Computed values

formula; space group; method; remark; result
trigonal Co3Al2Si; P-3m1; GGA-PBEsol; -; "cell volume V 65.56 Å³; number of formula units Z 1"
cubic zirconium; Fm-3m; MACE-MPA-0 (machine-learned potential); -; "cell volume V (4 atoms) 93.31 Å³; volume per atom 23.33 Å³"
monoclinic NaCu3F7; C2/c; GGA-PBE; doubtful; "cell volume V 562.8 Å³; number of atoms in the cell 44"
orthorhombic HfTiB2; Pmc21; GGA-PBE; -; "cell volume V 95.31 Å³; number of formula units Z 2"